{"compound": "GaPd9La2", "space_group": "Cmmm", "method": "r2SCAN", "optical absorption per unit volume of a small spherical particle in water between 400 and 700 nm [μm²/μm³]": 16, "optical absorption per unit volume of a small spherical particle in water between 700 and 1350 nm [μm²/μm³]": 4.3}
{"compound": "ScMoB3", "space_group": "Cmcm", "method": "r2SCAN", "optical absorption per unit volume of a small spherical particle in water between 400 and 700 nm [μm²/μm³]": 14, "optical absorption per unit volume of a small spherical particle in water between 700 and 1350 nm [μm²/μm³]": 4.7}
{"compound": "ZnAg3", "space_group": "I4/mmm", "method": "r2SCAN", "optical absorption per unit volume of a small spherical particle in water between 400 and 700 nm [μm²/μm³]": 29, "optical absorption per unit volume of a small spherical particle in water between 700 and 1350 nm [μm²/μm³]": 0.49}
{"compound": "Ga3IrMg", "space_group": "P2_1/m", "method": "r2SCAN", "optical absorption per unit volume of a small spherical particle in water between 400 and 700 nm [μm²/μm³]": 13, "optical absorption per unit volume of a small spherical particle in water between 700 and 1350 nm [μm²/μm³]": 4.3}
{"compound": "Al2Rh3Hf", "space_group": "P4/mmm", "method": "r2SCAN", "optical absorption per unit volume of a small spherical particle in water between 400 and 700 nm [μm²/μm³]": 17, "optical absorption per unit volume of a small spherical particle in water between 700 and 1350 nm [μm²/μm³]": 5.7}
{"compound": "TiGaAl", "space_group": "I41/amd", "method": "r2SCAN", "optical absorption per unit volume of a small spherical particle in water between 400 and 700 nm [μm²/μm³]": 13, "optical absorption per unit volume of a small spherical particle in water between 700 and 1350 nm [μm²/μm³]": 4.8}
{"compound": "Sr2Au2Ga", "space_group": "C2/m", "method": "r2SCAN", "optical absorption per unit volume of a small spherical particle in water between 400 and 700 nm [μm²/μm³]": 27, "optical absorption per unit volume of a small spherical particle in water between 700 and 1350 nm [μm²/μm³]": 6.8}
{"compound": "AlRu3Ti4", "space_group": "Pmmm", "method": "r2SCAN", "optical absorption per unit volume of a small spherical particle in water between 400 and 700 nm [μm²/μm³]": 8.0, "optical absorption per unit volume of a small spherical particle in water between 700 and 1350 nm [μm²/μm³]": 2.7}
{"compound": "TlTcZr2", "space_group": "P4/mmm", "method": "r2SCAN", "optical absorption per unit volume of a small spherical particle in water between 400 and 700 nm [μm²/μm³]": 9.2, "optical absorption per unit volume of a small spherical particle in water between 700 and 1350 nm [μm²/μm³]": 3.1}
{"compound": "Ca3Pd4P4", "space_group": "Pmmm", "method": "r2SCAN", "optical absorption per unit volume of a small spherical particle in water between 400 and 700 nm [μm²/μm³]": 19, "optical absorption per unit volume of a small spherical particle in water between 700 and 1350 nm [μm²/μm³]": 9.2}
{"compound": "V6CS2", "space_group": "C2/m", "method": "r2SCAN", "optical absorption per unit volume of a small spherical particle in water between 400 and 700 nm [μm²/μm³]": 12, "optical absorption per unit volume of a small spherical particle in water between 700 and 1350 nm [μm²/μm³]": 3.9}
{"compound": "BiGa5Ba5", "space_group": "P-6m2", "method": "r2SCAN", "optical absorption per unit volume of a small spherical particle in water between 400 and 700 nm [μm²/μm³]": 15, "optical absorption per unit volume of a small spherical particle in water between 700 and 1350 nm [μm²/μm³]": 3.8}
{"compound": "Zn4AgNi3", "space_group": "R-3m", "method": "r2SCAN", "optical absorption per unit volume of a small spherical particle in water between 400 and 700 nm [μm²/μm³]": 23, "optical absorption per unit volume of a small spherical particle in water between 700 and 1350 nm [μm²/μm³]": 5.7}
{"compound": "ErPdSn", "space_group": "Pnma", "method": "r2SCAN", "optical absorption per unit volume of a small spherical particle in water between 400 and 700 nm [μm²/μm³]": 19, "optical absorption per unit volume of a small spherical particle in water between 700 and 1350 nm [μm²/μm³]": 7.4}
{"compound": "InSrP", "space_group": "Pnma", "method": "r2SCAN+rVV10", "optical absorption per unit volume of a small spherical particle in water between 400 and 700 nm [μm²/μm³]": 8.7, "optical absorption per unit volume of a small spherical particle in water between 700 and 1350 nm [μm²/μm³]": 4.1}
{"compound": "Sc5AsSe4", "space_group": "Immm", "method": "r2SCAN", "optical absorption per unit volume of a small spherical particle in water between 400 and 700 nm [μm²/μm³]": 20, "optical absorption per unit volume of a small spherical particle in water between 700 and 1350 nm [μm²/μm³]": 22}
{"compound": "AlPdSi", "space_group": "F-43m", "method": "r2SCAN", "optical absorption per unit volume of a small spherical particle in water between 400 and 700 nm [μm²/μm³]": 24, "optical absorption per unit volume of a small spherical particle in water between 700 and 1350 nm [μm²/μm³]": 3.8}
{"compound": "Al2Ga3Ca2", "space_group": "C2/m", "method": "r2SCAN", "optical absorption per unit volume of a small spherical particle in water between 400 and 700 nm [μm²/μm³]": 11, "optical absorption per unit volume of a small spherical particle in water between 700 and 1350 nm [μm²/μm³]": 4.0}
{"compound": "SrBa2SbO6", "space_group": "Fm-3m", "method": "r2SCAN", "optical absorption per unit volume of a small spherical particle in water between 400 and 700 nm [μm²/μm³]": 0.55, "optical absorption per unit volume of a small spherical particle in water between 700 and 1350 nm [μm²/μm³]": 4.9}
{"compound": "Ga3Mg5", "space_group": "I4/mcm", "method": "r2SCAN", "optical absorption per unit volume of a small spherical particle in water between 400 and 700 nm [μm²/μm³]": 9.8, "optical absorption per unit volume of a small spherical particle in water between 700 and 1350 nm [μm²/μm³]": 2.1}
{"compound": "MgAgIn2", "space_group": "I4/mmm", "method": "r2SCAN", "optical absorption per unit volume of a small spherical particle in water between 400 and 700 nm [μm²/μm³]": 6.5, "optical absorption per unit volume of a small spherical particle in water between 700 and 1350 nm [μm²/μm³]": 1.5}
{"compound": "RuFe4W", "space_group": "F-43m", "method": "r2SCAN", "optical absorption per unit volume of a small spherical particle in water between 400 and 700 nm [μm²/μm³]": 10, "optical absorption per unit volume of a small spherical particle in water between 700 and 1350 nm [μm²/μm³]": 3.4}
{"compound": "YPt4Ge12", "space_group": "Im-3", "method": "r2SCAN", "optical absorption per unit volume of a small spherical particle in water between 400 and 700 nm [μm²/μm³]": 12, "optical absorption per unit volume of a small spherical particle in water between 700 and 1350 nm [μm²/μm³]": 5.9}
{"compound": "InPt6Mn", "space_group": "Fm-3m", "method": "r2SCAN", "optical absorption per unit volume of a small spherical particle in water between 400 and 700 nm [μm²/μm³]": 12, "optical absorption per unit volume of a small spherical particle in water between 700 and 1350 nm [μm²/μm³]": 4.2}
{"compound": "PdIr3Ge4", "space_group": "Pm", "method": "r2SCAN", "optical absorption per unit volume of a small spherical particle in water between 400 and 700 nm [μm²/μm³]": 10, "optical absorption per unit volume of a small spherical particle in water between 700 and 1350 nm [μm²/μm³]": 5.1}
{"compound": "TiScSi2", "space_group": "Amm2", "method": "r2SCAN", "optical absorption per unit volume of a small spherical particle in water between 400 and 700 nm [μm²/μm³]": 13, "optical absorption per unit volume of a small spherical particle in water between 700 and 1350 nm [μm²/μm³]": 6.1}
{"compound": "InFeRh2", "space_group": "P4/mmm", "method": "r2SCAN", "optical absorption per unit volume of a small spherical particle in water between 400 and 700 nm [μm²/μm³]": 11, "optical absorption per unit volume of a small spherical particle in water between 700 and 1350 nm [μm²/μm³]": 3.0}
{"compound": "GaNi4Sr2Ge3", "space_group": "P-4m2", "method": "r2SCAN", "optical absorption per unit volume of a small spherical particle in water between 400 and 700 nm [μm²/μm³]": 30, "optical absorption per unit volume of a small spherical particle in water between 700 and 1350 nm [μm²/μm³]": 5.7}
{"compound": "ordered CoPtGe0.5Si0.5", "space_group": "P4mm", "method": "r2SCAN", "optical absorption per unit volume of a small spherical particle in water between 400 and 700 nm [μm²/μm³]": 13, "optical absorption per unit volume of a small spherical particle in water between 700 and 1350 nm [μm²/μm³]": 5.0}
{"compound": "In2AgCa3", "space_group": "Cmmm", "method": "r2SCAN", "optical absorption per unit volume of a small spherical particle in water between 400 and 700 nm [μm²/μm³]": 29, "optical absorption per unit volume of a small spherical particle in water between 700 and 1350 nm [μm²/μm³]": 6.1}
{"compound": "RhBa2SbO6", "space_group": "Fm-3m", "method": "r2SCAN", "optical absorption per unit volume of a small spherical particle in water between 400 and 700 nm [μm²/μm³]": 4.2, "optical absorption per unit volume of a small spherical particle in water between 700 and 1350 nm [μm²/μm³]": 1.3}
{"compound": "Hf4MgS8", "space_group": "C2/m", "method": "r2SCAN", "optical absorption per unit volume of a small spherical particle in water between 400 and 700 nm [μm²/μm³]": 3.6, "optical absorption per unit volume of a small spherical particle in water between 700 and 1350 nm [μm²/μm³]": 16}